[MACE-MPA-0 (machine-learned potential)] cubic IrNi₇ [Fm3̄m, no. 225]: volume of the unit cell (Z = 4) = 366.7 Å³
[DFT (PBEsol)] GaInNAs [Pmn21]: cell volume V (8 atoms) = 149.0 Å³, volume per atom = 18.62 Å³
[DFT (PBEsol)] orthorhombic TiSi₃O₈ [C222, no. 21]: unit-cell volume = 223.8 Å³, number of formula units Z = 2
[DFT (PBEsol)] LiCaBi [F-43m]: cell volume (12 atoms) = 367.6 Å³, volume per atom = 30.63 Å³
[BEEF-vdW] cubic Be₄FeGe [F4̄3m, no. 216]: cell volume V (24 atoms) = 215.1 Å³
[r2SCAN meta-GGA] rhombohedral GaInPAs [R3m, no. 160]: volume of the unit cell (hexagonal axes) = 291.2 Å³, number of formula units Z = 3
[r2SCAN+U] monoclinic Sr₃CoO₄ [C2/c, no. 15]: unit cell volume (32 atoms) = 501.1 Å³, volume per atom = 15.66 Å³
[rev-vdW-DF2] NbSnSe2Te2 [P2/m]: unit-cell volume = 171.7 Å³, number of formula units Z = 1, volume per atom = 28.61 Å³